Within LDA, Cu2O [Pn-3m, No. 224] is found to have a unit cell volume of 73.13 Å³, a number of formula units Z of 2 and a volume per atom of 12.19 Å³.
Nb5Ni2 [I4/mmm, No. 139] was studied in HSE06, where its volume of the unit cell equals 221.2 Å³ and its number of formula units Z equals 2.
ordered Ga0.4Al0.6P [Cm, No. 8] was studied in GFN1-xTB (tight binding), where its conventional cell volume (20 atoms) equals 436.3 Å³ and its volume per atom equals 21.81 Å³.
ordered CsCaP0.5Sb0.5 [P4mm, No. 99] was studied in PET-OMat-S (machine-learned potential), where its unit-cell volume equals 238.9 Å³ and its number of atoms in the cell equals 6.
As2CaSrZn [Cmc21, No. 36] was studied in r2SCAN, where its cell volume V (20 atoms) equals 501.6 Å³ and its volume per atom equals 25.08 Å³.
Within PET-OMAD-S (machine-learned potential), Al3AsInN3 [Pm, No. 6] is found to have a unit cell volume of 112.2 Å³ and a number of formula units Z of 1.
Within HSE06, Al2CaPt3 [P6/mmm, No. 191] is found to have a unit-cell volume of 105.8 Å³ and a number of atoms in the cell of 6.
CrCuS2 [R3m, No. 160] was studied in PBE, where its unit cell volume (hexagonal axes) equals 195.0 Å³ and its number of formula units Z equals 3.
CsI3Ni [Pm-3m, No. 221] was studied in r2SCAN+U, where its unit cell volume (Z = 1) equals 181.2 Å³.
ordered In0.5Ga0.25Al0.25As [P-4m2, No. 115] was studied in SevenNet-l3i5 (machine-learned potential), where its cell volume V (8 atoms) equals 212.9 Å³.
Within r2SCAN, Mg3Sr3Zn8 [Immm, No. 71] is found to have a volume of the unit cell (Z = 2) of 611.8 Å³.
H6K2LiRh [Fm-3m, No. 225] was studied in PBEsol, where its cell volume V equals 464.5 Å³, its number of formula units Z equals 4 and its volume per atom equals 11.61 Å³.